Computed values

| compound | symmetry | case | functional | result |
|---|---|---|---|---|
| Ti₂Pt₃Cu₂ | #12 | - | r2SCAN | wavelength (dip in reflectance) 610 nm; reflectance (dip in reflectance) 51 % |
| SrAg₂SnSe₃S | #1 | (11̄1) surface plane, top layer SeS, then SrAg₂Sn, from the bulk band edges | r2SCAN+rVV10 | surface ionization energy 4.93 eV |